r²SCAN with HSE06 band edges run on ordered TiRhSb₀.₅As₀.₅ [Pm, #6], N-on-As substitution (NAs), site 1a at 0.25 0 0.24 finished: transition level above valence band (0/-1) = 0.31 eV, transition level below conduction band (0/-1) = 1.19 eV, transition level above valence band (-1/-2) = 0.80 eV, transition level below conduction band (-1/-2) = 0.70 eV, transition level above valence band (-2/-3) = 0.93 eV, transition level below conduction band (-2/-3) = 0.56 eV
r²SCAN with HSE06 band edges run on Cu₂SiSe₃ [Cc, #9], native Cu interstitial (Cuᵢ), in the growth that favours it most (remark: further charges may be stable) finished: formation energy with Fermi level at valence band top (charge +1) = 0.62 eV, formation energy with Fermi level at valence band top (charge 0) = 1.86 eV, formation energy with Fermi level at valence band top (charge -1) = 3.08 eV
PET-OMat-S (machine-learned potential) run on RbSbTe₂ [R3̄m, #166] finished: bulk modulus = 25 GPa
r²SCAN+U run on CuMn2V3(PO4)6 [P1] finished: shear modulus = 46.3 GPa, Young's modulus = 124 GPa, Poisson ratio = 0.34, density = 3.42 g/cm³, hydrostatic bulk modulus = 130 GPa, universal anisotropy index = 1.1
rev-vdW-DF2 run on ordered Sr₀.₅Ca₀.₅I₂ [P2/m, #10], atomically thin sheet, 2 layers finished: surface ionization energy = 6.8 eV
r²SCAN run on BaNiZn₄ [Immm, #71] finished: unscreened plasma energy of free electrons = 3.17 eV, least unscreened plasma energy over polarisations = 2.47 eV, lowest plasmon = 9.79 eV, plasmonic quality −ε1/ε2 at 633 nm = 0.41, sunlight absorbed by an opaque piece = 37 %, daylight through a 10 nm film = 30 %
r²SCAN+rVV10 run on Fr₂RuBr₆ [Fm3̄m, #225] finished: magnetisation = 0.076 T
vdW-DF3-opt2 run on Nb₂FePd [P4/mmm, #123], Ni-on-Fe substitution (NiFe), 12.5% Ni finished: density of states within about 0.4 eV of the Fermi level = 0.935 states/eV per atom
r²SCAN run on Y₂AgAuO₄ [P6̄m2, #187], at 600 K finished: median free path (heat carriers) = 19 nm, median speed (heat carriers) = 2.8 km/s, median lifetime (heat carriers) = 8.0 ps
r²SCAN run on AgGa₅Se₄S₄ [P4̄2m, #111], at 600 K finished: lattice thermal conductivity = 1.4 W/(m K), isotopically pure lattice thermal conductivity = 1.4 W/(m K), lattice thermal conductivity in 100 nm grains = 1.1 W/(m K), lattice thermal diffusivity = 0.80 mm²/s, isochoric heat capacity = 1.73 MJ/(m³ K), heat capacity weighted anharmonic linewidth percent of frequency = 3.7
r²SCAN+rVV10 run on C₁₄H₁₉NO₅ [P1, #1] finished: energy above hull = 184 meV/atom, cohesive energy = 4.71 eV/atom, density = 1.37 g/cm³
r²SCAN run on SnSb₃(PO₄)₄ [Pm, #6] finished: gap slope with pressure = -42.8 meV/GPa, calculated gap slope with log volume = 1.10 eV, calculated least direct gap slope with log volume = 0.59 eV, hydrostatic bulk modulus = 25.6 GPa
r²SCAN+rVV10 run on C13H10Br2N2 [C2/c] finished: energy above hull = 376 meV/atom, cohesive energy = 4.96 eV/atom, density = 1.98 g/cm³
r²SCAN+rVV10 run on YAuSb [P3m1] finished: absorption of a small sphere in water (400 to 700 nm) = 14 μm²/μm³, absorption of a small sphere in water (700 to 1350 nm) = 6.4 μm²/μm³
r²SCAN run on AgCrTeO₆ [Cc, #9] finished: field gradient Vzz (Te) = 4.87 ×10²¹ V/m², field gradient's asymmetry (Te) = 0.34
r²SCAN run on bixbyite Y₂O₃, complex of a Zr-on-Y substitution and a Si-on-Y substitution (ZrY–SiY) finished: transition level above valence band (+3/+2) = -0.15 eV, transition level above valence band (+2/0) = 3.61 eV, transition level above valence band (0/-1) = 4.30 eV, transition level above valence band (-1/-2) = 4.72 eV